According to PET-MAD-S 1.6 (machine-learned potential), Bi₃La₇N₂ (#65) has a volume of the conventional unit cell of 664.1 Å³ and a number of atoms in the cell of 24.

At the PET-OMAD-S+D3(BJ) (machine-learned potential) level, carbon tetraiodide (#121) (remark: doubtful: it relaxed to a cell whose proportions differ from the given one's by over 8%) shows a volume of the conventional unit cell (Z = 2) of 309.5 Å³.

At the HSE06 level, CaLaSe2 (P4/mmm) shows a volume of the conventional unit cell of 109.1 Å³ and a number of formula units Z of 1.

According to HSEsol, InAlTe3 (Cc) has a volume of the conventional unit cell (Z = 4) of 662.4 Å³.